Computed values

Crystal	Space group	Case	Theory	Remark	Result
SrCa3Pt8	R3m	-	r²SCAN	-	color coordinate L* 81; redness (a*) -1; colour coordinate b* 7; C* 7
a-In$_{0.77}$Ga$_{0.14}$Zr$_{0.09}$O$_x$	-	-	r²SCAN+rVV10	a learned potential made the glass	mass density (ρ) 6.474 g/cc; E-modulus 104.579 GPa; average number of nearest neighbors per cation 5.502; average bond distance 2.125 angstrom; energy of formation ΔE$_f$ -1.995 eV atom⁻¹
HfZrO4	Pc	Al on Hf's site next to Sr on Hf's site, an ordered alloy	r²SCAN	the host may rearrange around Al_Hf–Sr_Hf(-1)	transition level (−1/−3) above E$_v$ 1.03 eV
Mn$_3$Nb$_2$Zr	P4/mmm, #123	-	r²SCAN	-	bulk modulus K 92 GPa